First-principles data

r2SCAN+rVV10 gives monoclinic TlScCl4 (space group P2/c) an electron m* (∥ b) of 3.6 m₀, an electron effective mass me* at 9° to [101] of 4.1 m₀ and an electron effective mass me* at 7° to [10−1] of 5.6 m₀.
r2SCAN+rVV10 gives the triclinic silver(II) triflate(001) surface (space group P-1) (outermost layer 2 F, subsurface F) a local magnetic moment of the topmost Ag atoms of 0.48 μB.
HSE06 gives triclinic Na4Ni5O10 (space group P-1) a theoretical VBM–CBM gap of 2.00 eV.
r2SCAN gives tetragonal strontium hafnate (space group I4/mcm) (remark: has imaginary modes) an electronic dielectric constant of 4.09, an index of refraction of 2.02, a refractive index anisotropy (Δn) of 0.027, an electronic zero-frequency reflectivity R(0) of 0.114, an electronic polarizability volume of 8.28 Å³ per formula unit and a highest LO frequency of the IR-active modes of 735 cm-1.
r2SCAN predicts that tetragonal Cs5Au3H (space group I4/mcm) (remark: without LO-TO splitting) has a highest optical phonon frequency at Γ of 629 cm-1.
PBEsol gives tetragonal Y2PdN2 (space group I4/mmm) a mean atomic volume of 14.7 Å³/atom.
HISS predicts that monoclinic V2Au (space group C2/m) has a theoretical VBM–CBM gap of 0.00 eV.
r2SCAN+rVV10 gives C18H36B20Cu2 (space group P-1) an energy above hull (E_hull) of 143 meV atom⁻¹, a cohesive energy Ec of 4.75 eV per atom and a ρ_calc of 1.46 g/cm3.
r2SCAN+rVV10 gives triclinic ordered LaSe1.75S0.25 (space group P1) an energy above hull (E_hull) of 4 meV atom⁻¹, a cohesive energy Ec of 5.30 eV per atom and a ρ_calc of 6.18 g/cm3.
HSE06+SOC predicts that electrons in CdZn3Se4 (space group P-43m) has a Seebeck coefficient S at T = 900 K and doping concentration 1e+18 cm⁻³ of -380 uV/K, a Seebeck coefficient S at T = 900 K and doping concentration 1e+19 cm⁻³ of -193 uV/K and a Seebeck coefficient S at T = 900 K and doping concentration 1e+20 cm⁻³ of -65 uV/K.
r2SCAN gives tetragonal Nb2W (space group I4/mmm) a bulk resistivity times mean free path along the axis where the product is largest of 8.26 ×10⁻¹⁶ Ω m².
r2SCAN predicts that tetragonal Sc3MgRu2 (space group P4/mmm) has a superconducting Tc for a Coulomb pseudopotential of 0.10 of 0.00 K and a superconducting Tc for a Coulomb pseudopotential of 0.16 of 0.00 K.